Computed values

HgZn4Se5 in I-4 by r²SCAN+rVV10 → net moment per formula unit 0.00 μB
AlTiSe$_{3}$ in C2/m by r²SCAN+rVV10 (remark: the magnetic order is undecided) → net moment per formula unit 1.0 μB
Co$_{2}$GaGe in Fm$\bar{3}$m by r²SCAN → net moment per formula unit 1.45 μB
BaCoO$_{2}$ in P3$_{1}$21 by r²SCAN+U → net moment per formula unit 0.00 μB
LiCd$_{2}$BrCl$_{4}$ in P3m1 by r²SCAN+D4 → net moment per formula unit 0.00 μB
MgHg2CdTe4 in I-42m by HSE → net moment per formula unit 0.00 μB
β-cristobalite SiO$_{2}$ in I$\bar{4}$2d by r²SCAN → net moment per formula unit 0.00 μB
Fe2PtPd in P4/mmm by GGA-PBE → net moment per formula unit 6.55 μB
BaAuFeF$_{6}$ in C2 by r²SCAN (remark: doubtful: two programs disagree under PBEsol; another spin order may be lower) → net moment per formula unit 5.00 μB
μ-Fe$_{7}$Mo$_{6}$ by mBEEF (remark: other calculations of this phase find no net moment) → net moment per formula unit 10.30 μB
Zr$_{2}$AuAl$_{3}$ in R$\bar{3}$m by r²SCAN → net moment per formula unit 0.76 μB
Si(HPO$_{3}$)$_{2}$ in P$\bar{3}$ by r²SCAN+rVV10 → net moment per formula unit 0.00 μB